Calculations on Ru3CoNi4 intermetallic (No. 10) with SevenNet-l3i5 (machine-learned potential) yield a unit-cell volume of 95.92 Å³ and a number of formula units Z of 1.
With GGA-PBE, we obtain for tantala (No. 55) a conventional cell volume of 251.7 Å³, a number of formula units Z of 2 and a volume per atom of 17.98 Å³.
With revTPSS, we obtain for FeCo2B (Pnma) a cell volume V (16 atoms) of 147.5 Å³ and a volume per atom of 9.220 Å³.
Calculations on Gd3SbO3 (No. 12) with r²SCAN yield a volume of the conventional unit cell (Z = 4) of 540.4 Å³.